DFT results

Compound & Method & Valence offset (film less substrate) [eV] & Conduction offset (film less substrate) [eV] \\
\hline
orthorhombic Bi$_2$GeO$_5$(100) on a tetragonal ZnGeAs$_2$(100) substrate, fit 2 & r2SCAN+rVV10 with HSE06 band edges & -3.01 & -0.501 \\